Cs2AgSbBr6 double perovskite [Fm-3m] was studied in DFT (r2SCAN), where its cell volume (Z = 4) equals 1417 Å³. filled skutterudite CaFe4Sb12 was studied in vdW-DF3-opt2, where its unit cell volume equals 765.7 Å³, its number of atoms in the cell equals 34 and its volume per atom equals 22.52 Å³. Within TM, YScIn2N4 [P2/m] is found to have a unit cell volume of 102.6 Å³ and a number of formula units Z of 1. Within r2SCAN+U, LiCo2O4 [Imma] is found to have a unit cell volume (28 atoms) of 258.2 Å³. Within PET-OMat-S (machine-learned potential), RhNi2Al4 [C2/m] is found to have a unit cell volume of 192.8 Å³ and a number of atoms in the cell of 14. Within DFT-PBE, InGa3Al4N8 [P1] is found to have a unit cell volume of 186.8 Å³ and a number of formula units Z of 1. Mn2SbAs [P-6m2] was studied in DFT (r2SCAN), where its unit cell volume equals 78.48 Å³, its number of formula units Z equals 1 and its volume per atom equals 19.62 Å³. V3InC2 [P63/mmc] was studied in PET-MAD-S 1.6 (machine-learned potential), where its unit-cell volume (12 atoms) equals 141.3 Å³. Ge3Sn3N8 [Pm] was studied in DFT-PBEsol, where its conventional cell volume equals 198.8 Å³, its number of formula units Z equals 1 and its volume per atom equals 14.20 Å³. InGa6Sb7 [R3] was studied in DFT (LDA), where its unit cell volume (hexagonal axes, 42 atoms) equals 1195 Å³. Within PET-OMat-S (machine-learned potential), ZrCr6Ge6 [P6/mmm] is found to have a conventional cell volume (13 atoms) of 182.8 Å³. Within r2SCAN+rVV10, CsVI3 [P63/mmc] is found to have a unit-cell volume (Z = 2) of 380.6 Å³.